{"compound": "U2O5", "space_group": "Pbam, No. 55", "method": "DFT-r2SCAN", "volume of the conventional unit cell [Å³]": 889.8, "number of formula units Z": 8}
{"compound": "CsFeSiO4", "space_group": "P63", "method": "r2SCAN+U", "volume of the conventional unit cell (Z = 2) [Å³]": 240.9, "volume per atom [Å³]": 17.21}
{"compound": "CsMn(SCN)3", "space_group": "P21/c", "method": "r2SCAN+rVV10", "unit cell volume (44 atoms) [Å³]": 946.4}
{"compound": "Zn4GaSn", "space_group": "Pmmm, No. 47", "method": "DFT-r2SCAN", "unit cell volume (6 atoms) [Å³]": 103.2}